DFT results

At the r2SCAN level, VNi3Pt (space group Cm) shows an energy above the ground-state hull of 51 meV per atom, a cohesive energy of the solid of 5.12 eV per atom, an electronic DOS g(EF) of 1.07 per eV per atom, a bare Sommerfeld coefficient of 12.60 mJ/(mol K²), a mass density of 11.78 g/cm^3 and a DFT+SOC formation energy of -0.255 eV per atom.

According to r2SCAN, AlRu2Y2 (space group Cmce, No. 64) has an energy above the ground-state hull of 18 meV per atom, a cohesive energy of the solid of 5.37 eV per atom, an electronic DOS g(EF) of 0.64 per eV per atom, a bare Sommerfeld coefficient of 7.55 mJ/(mol K²) and a mass density of 6.76 g/cm^3.

At the r2SCAN level, Zr3Ni8Cu (space group R3m) shows an energy above the ground-state hull of 26 meV per atom, a cohesive energy of the solid of 5.24 eV per atom, an electronic DOS g(EF) of 0.73 per eV per atom, a bare Sommerfeld coefficient of 20.6 mJ/(mol K²) and a mass density of 8.54 g/cm^3.

At the r2SCAN level, Al4HfSc5 (space group P4/mmm, No. 123) shows an energy above the ground-state hull of 49 meV per atom, a cohesive energy of the solid of 4.46 eV per atom, an electronic DOS g(EF) of 0.63 per eV per atom, a bare Sommerfeld coefficient of 14.9 mJ/(mol K²), a mass density of 4.24 g/cm^3 and a DFT+SOC formation energy of -0.371 eV per atom.

According to r²SCAN+rVV10, Ce2RaS3 (space group P-3m1, No. 164) has an energy above the ground-state hull of 46 meV per atom, a cohesive energy of the solid of 5.55 eV per atom, an electronic DOS g(EF) of 0.56 per eV per atom, a bare Sommerfeld coefficient of 7.92 mJ/(mol K²), a mass density of 6.12 g/cm^3 and a DFT+SOC formation energy of -2.278 eV per atom.

At the r2SCAN level, CoIn4Sr (space group Pmma, No. 51) shows an energy above the ground-state hull of 81 meV per atom, a cohesive energy of the solid of 2.94 eV per atom, an electronic DOS g(EF) of 0.28 per eV per atom, a bare Sommerfeld coefficient of 4.02 mJ/(mol K²) and a mass density of 7.13 g/cm^3.

According to r2SCAN, GeRu2Sc3 (space group P4/mmm, No. 123) has an energy above the ground-state hull of 23 meV per atom, a cohesive energy of the solid of 5.46 eV per atom, an electronic DOS g(EF) of 0.36 per eV per atom, a bare Sommerfeld coefficient of 5.10 mJ/(mol K²) and a mass density of 6.69 g/cm^3.

According to r2SCAN, Sc6Fe2Cu (space group Immm) has an energy above the ground-state hull of 98 meV per atom, a cohesive energy of the solid of 4.18 eV per atom, an electronic DOS g(EF) of 1.09 per eV per atom, a bare Sommerfeld coefficient of 23.22 mJ/(mol K²) and a mass density of 4.16 g/cm^3.

According to r2SCAN, AlNbTa6 (space group Pm-3, No. 200) has an energy above the ground-state hull of 52 meV per atom, a cohesive energy of the solid of 7.30 eV per atom, an electronic DOS g(EF) of 0.76 per eV per atom, a bare Sommerfeld coefficient of 14.32 mJ/(mol K²), a mass density of 14.02 g/cm^3 and a DFT+SOC formation energy of -0.081 eV per atom.

At the r2SCAN level, Al2CuZr5 (space group Pbam, No. 55) shows an energy above the ground-state hull of 83 meV per atom, a cohesive energy of the solid of 5.21 eV per atom, an electronic DOS g(EF) of 0.87 per eV per atom, a bare Sommerfeld coefficient of 16.40 mJ/(mol K²) and a mass density of 5.99 g/cm^3.

At the r2SCAN level, Mg6Pd10Ag (space group P-31m) shows an energy above the ground-state hull of 81 meV per atom, a cohesive energy of the solid of 3.70 eV per atom, an electronic DOS g(EF) of 0.26 per eV per atom, a bare Sommerfeld coefficient of 10.4 mJ/(mol K²) and a mass density of 8.12 g/cm^3.

At the r2SCAN level, AgMn2S4 (space group P2/m, No. 10) shows an energy above the ground-state hull of 17 meV per atom, a cohesive energy of the solid of 3.70 eV per atom, an electronic DOS g(EF) of 0.29 per eV per atom, a bare Sommerfeld coefficient of 4.83 mJ/(mol K²) and a mass density of 4.28 g/cm^3.